{"formula": "MgPd2Cu", "sg": "I4/mmm", "xc": "r²SCAN", "volume per atom [Å³ per atom]": 14.2}
{"formula": "chalcopyrite CdSiAs2", "case": "Sc(Cd) defect, 1 out of 8", "xc": "DFT-LDA", "remark": "doubtful", "total magnetization of the cell [Bohr magnetons]": 0.444, "maximum local spin moment [Bohr magnetons]": 0.262}
{"formula": "Ba2Si5N8", "sg": "Pmn21", "case": "interstitial N", "xc": "r2SCAN with HSE06 band edges", "unpaired electron number in the q = +1 state": 0.00, "unpaired electron number in the q = 0 state": 1, "unpaired electron number in the q = -1 state": 0.00, "unpaired electron number in the q = -3 state": 0.00}
{"formula": "film of CuPd(110) on IrO2(110)", "xc": "r2SCAN+rVV10", "work of interfacial separation per unit area [J m⁻²]": 2.18, "work of adhesion (lesser of the work of separation and twice the metal surface energy) [J m⁻²]": 2.18, "Young contact angle θY [°]": 83, "interfacial distance [angstrom]": 1.54}
{"formula": "ilmenite-type CuVO3", "sg": "R-3", "case": "under uniaxial strain of +1.5% in the [0001] direction", "xc": "r²SCAN", "volume per atom [Å³ per atom]": 10.0}
{"formula": "SrCr2O4", "sg": "Pmmn", "xc": "r2SCAN+U", "remark": "In frozen waves, with the same functional and other k-points, the mode nearest to the one at 294 cm⁻¹ lies at 282, so that frequency is doubtful; In frozen waves, with the same functional and other k-points, the mode nearest to the one at 295 cm⁻¹ lies at 282, so that frequency is doubtful", "dω/dP of the highest-frequency phonon [cm-1/GPa]": 5.2, "−∂ln ν/∂ln V for the topmost phonon mode": 1.05, "minimum mode Grüneisen parameter for frequencies at or above 50 cm-1": 0.17, "elastic bulk modulus [GPa]": 134}
{"formula": "La2SiO5", "sg": "I4_1/amd", "xc": "PET-MAD-S 1.6 (machine-learned potential)", "remark": "without LO-TO splitting", "highest optical phonon frequency at Γ [cm^-1]": 840}
{"formula": "Ca4CuAg3", "sg": "Pmm2", "xc": "r²SCAN", "bulk modulus K [GPa]": 39}